Calculated properties

Compound  Symmetry  Functional  Remark  Result
Mg1 Se1  R-3m, no. 166  r2SCAN+rVV10  -  unit-cell volume (hexagonal axes) 349.3 Å³; number of atoms in the cell 12
Hf1 I6 Tl2  Fm-3m, no. 225  HSEsol  -  unit-cell volume (Z = 4) 1411 Å³; volume per atom 39.20 Å³
Fe3 Mn1  C2/m, no. 12  PBE  -  unit-cell volume 87.37 Å³; number of formula units Z 2
Cd2 Mg1 S2 Se1  P1, no. 1  PBEsol  doubtful: it relaxed to a cell whose proportions differ from the given one's by over 8%  unit-cell volume 238.3 Å³; number of atoms in the cell 12
CsAgMnO3  Pbcm  r2SCAN+U  -  unit-cell volume (24 atoms) 409.9 Å³
B2 N3 Sc1  R-3c, no. 167  rev-vdW-DF2  -  unit-cell volume (hexagonal axes, 36 atoms) 360.1 Å³
Hg1 Pb2 Sn1 Te4  P2/m, no. 10  MACE-MPA-0 (machine-learned potential)  -  unit-cell volume (Z = 1) 264.2 Å³
Co1 Ga2 Mn7  Pmn21, no. 31  r2SCAN  -  unit-cell volume 279.4 Å³; number of formula units Z 2
NaLaSbI  P4/mmm  PET-OMat-S (machine-learned potential)  -  unit-cell volume 140.8 Å³; number of atoms in the cell 4
Fe2 Ni1 Se4  C2/m, no. 12  r2SCAN  -  unit-cell volume 255.6 Å³; number of atoms in the cell 14; volume per atom 18.26 Å³
Zr3TiNi2  Fmm2  PBE  -  unit-cell volume 422.2 Å³; number of formula units Z 4
Cs1 S3 Sn1  P-1, no. 2  HSE06  -  unit-cell volume 332.3 Å³; number of formula units Z 2; volume per atom 33.23 Å³
Mg1 O2 Pb1  P4mm, no. 99  rev-vdW-DF2  -  unit-cell volume (Z = 3) 215.6 Å³; volume per atom 17.97 Å³
IrGa5  I4/mcm  r2SCAN  -  unit-cell volume (24 atoms) 404.9 Å³; volume per atom 16.87 Å³
P1 Rb1 Se3  Immm, no. 71  PBEsol  -  unit-cell volume 591.7 Å³; number of formula units Z 4; volume per atom 29.59 Å³
In10 La2 Mn1 Re1  I4/mmm, no. 139  SevenNet-0 (machine-learned potential)  -  unit-cell volume 695.1 Å³; number of formula units Z 2